{"compound": "tetragonal AgBiMo2O8", "space_group": "I-4", "method": "MACE-MPA-0 (machine-learned potential)", "cell volume V (Z = 2) [Å³]": 337.2}